Q: What does r²SCAN give for Pt3CuSn6 in R-3m?
A: The density of states within about 0.2 eV of the Fermi level is 0.313 states/eV per atom.

Q: What does AM05 give for YCo2P2 in I4/mmm, no. 139?
A: The density of states within about 0.2 eV of the Fermi level is 0.533 states/eV per atom, the spin polarisation near the Fermi level is -15.24 % and the largest spin moment on one atom is 0.600 μB.

Task: estimate the HISS result for RbCoSe2 in I-4m2.
Answer: density of states within about 0.2 eV of the Fermi level 0.374 states/eV per atom

Q: What does r2SCAN+rVV10 give for In5AsSb4 in R3m (+4.5% biaxial strain in the (0001) plane)?
A: The density of states within about 0.2 eV of the Fermi level is 0.059 states/eV per atom.

Task: estimate the r²SCAN result for MgNbZn2 in Fm-3m, no. 225.
Answer: density of states within about 0.2 eV of the Fermi level 0.898 states/eV per atom, mean Fermi velocity 3.076 10⁵ m/s, Drude plasma energy (mean over directions) 4.530 eV and resistivity times mean free path, ρλ (mean over directions) 10.52 10⁻¹⁶ Ω m²

Task: estimate the GGA-PBEsol result for Pd2BiTe in P-6m2, no. 187.
Answer: density of states within about 0.2 eV of the Fermi level 0.512 states/eV per atom, mean Fermi velocity 5.968 10⁵ m/s, shear modulus (Hill average) 26.27 GPa, Young's modulus (Hill average) 73.04 GPa, elastic constant C11 139.2 GPa and elastic constant C12 105.0 GPa

Q: What does HISS give for Pd2AuIn4 in C2/m, no. 12 (shear strain of +4.5% between the [010] and [001] directions)?
A: The density of states within about 0.2 eV of the Fermi level is 0.333 states/eV per atom, the energy relative to the unstrained cell is 5.214 meV/atom and the shear stress is 1.557 GPa.

Q: What does WC give for PtCuAl6 in P4/mmm, no. 123?
A: The density of states within about 0.2 eV of the Fermi level is 0.385 states/eV per atom.

Q: What does PBEsol+SOC give for TiNbMoPt in F-43m, no. 216 (constrained to the TiNbMoCo lattice)?
A: The density of states within about 0.2 eV of the Fermi level is 0.874 states/eV per atom.

Q: What does HISS+SOC give for NbRuIr in P63/mmc, no. 194?
A: The density of states within about 0.2 eV of the Fermi level is 0.347 states/eV per atom.

Task: estimate the r²SCAN result for Ni2In in Cmcm, no. 63 (+1.5% axial strain in the [100] direction).
Answer: density of states within about 0.2 eV of the Fermi level 0.687 states/eV per atom, energy relative to the unstrained cell 0.457 meV/atom and uniaxial stress, positive in tension 0.823 GPa

Q: What does GGA-PBEsol give for ZnAu2Ga in P63/mmc, no. 194 (under 10 GPa)?
A: The density of states within about 0.2 eV of the Fermi level is 0.185 states/eV per atom.

Task: estimate the GGA-PBEsol result for the (1 1 0) facet of Zr6C3O2 in C2/m, no. 12 (film 4.7 angstroms in thickness).
Answer: density of states within about 0.2 eV of the Fermi level 0.774 states/eV per atom

Q: What does GGA-PBEsol give for Al5P3AsSb in R3m, no. 160 (constrained to the Ga5P3AsSb lattice)?
A: The density of states within about 0.2 eV of the Fermi level is 0.044 states/eV per atom.

Task: estimate the HISS result for Zr3C2N in I4/mmm, no. 139.
Answer: density of states within about 0.2 eV of the Fermi level 0.161 states/eV per atom

Task: estimate the r2SCAN+SOC result for Pt3Pd in I4/mmm (+3% biaxial strain in the (001) plane).
Answer: density of states within about 0.2 eV of the Fermi level 1.544 states/eV per atom, mean Fermi velocity 2.688 10⁵ m/s and mean in-plane stress, positive in tension 4.394 GPa